Computed values

At the GFN1-xTB (tight binding) level, GeSi5N8 in I-4, #82 shows a volume of the conventional unit cell of 298.2 Å³, a number of formula units Z of 2 and a volume per atom of 10.65 Å³. At the rev-vdW-DF2 level, NiRhAs in P4/nmm shows a volume of the conventional unit cell (Z = 2) of 79.32 Å³. According to r2SCAN+rVV10, KSr2YPtZn3 in Cm, #8 has a volume of the conventional unit cell (Z = 6) of 1565 Å³ and a volume per atom of 32.61 Å³. According to DFT-LDA, Mg5S3Te2 in I-4m2, #119 has a volume of the conventional unit cell of 524.1 Å³ and a number of formula units Z of 2. At the DFT-LDA level, NiSi2 (nickel disilicide) in Fm-3m, #225 shows a volume of the conventional unit cell (Z = 4) of 154.2 Å³ and a volume per atom of 12.85 Å³. According to DFT-LDA, rock-salt BaO in Fm-3m has a volume of the conventional unit cell of 162.6 Å³ and a number of formula units Z of 4. According to GGA-PBEsol, rock salt magnesium telluride has a volume of the conventional unit cell (8 atoms) of 205.8 Å³. According to DFT-LDA, Rb2SrCdAs2 in P-4m2, #115 has a volume of the conventional unit cell (Z = 1) of 184.0 Å³. According to r2SCAN+U, NiSc2O4 in P4122, #91 has a volume of the conventional unit cell of 327.6 Å³ and a number of formula units Z of 4. According to r2SCAN meta-GGA, Fe2Pt in P63/mmc, #194 has a volume of the conventional unit cell (12 atoms) of 155.4 Å³. At the r2SCAN meta-GGA level, Cr5RuRh6 in Immm, #71 shows a volume of the conventional unit cell of 325.7 Å³ and a number of atoms in the cell of 24. According to DFT-LDA, orthorhombic tridymite (silica) in C2221, #20 has a volume of the conventional unit cell (Z = 8) of 310.7 Å³ and a volume per atom of 12.95 Å³.